First-principles data

Formula; Symmetry; Theory; Result
CsKIn₂I₈; R3̄; r²SCAN+rVV10; "cell volume V (hexagonal axes) 1665 Å³; number of formula units Z 3"
CaYScTe2Se2; P2/m; PET-OMat-S (machine-learned potential); "cell volume V 210.9 Å³; number of atoms in the cell 7; volume per atom 30.12 Å³"
CoGaAl₂; Pnma; r2SCAN; "cell volume V 225.4 Å³; number of atoms in the cell 16"
Sr₂BaCd₃Pb₂Te₈; C2/m; r2SCAN; "cell volume V 1099 Å³; number of atoms in the cell 32"
BaSnN₂; I4̄2d; PBEsol+D3(BJ); cell volume V (16 atoms) 281.9 Å³
Ga₂AlP₂As; P3m1; GFN1-xTB (tight binding); cell volume V (6 atoms) 134.3 Å³
Mg₂Cu₃Ga; P6₃/mmc; SevenNet-l3i5 (machine-learned potential); "cell volume V 179.5 Å³; number of formula units Z 2"
Ni₇MnTa₁₆O₄₈; C2/m; r²SCAN+U; cell volume V (Z = 2) 1640 Å³
AgZn₃ScO₅; R3m; r2SCAN; "cell volume V (hexagonal axes) 378.9 Å³; number of formula units Z 3; volume per atom 12.63 Å³"
SnSi₃O₈; P2; PBE+D3; cell volume V (12 atoms) 107.1 Å³
costibite CoSbS; -; SevenNet-l3i5 (machine-learned potential); "cell volume V (Z = 2) 103.3 Å³; volume per atom 17.22 Å³"
Zr₃NiO; Cmcm; MS-B86bl; cell volume V (20 atoms) 321.1 Å³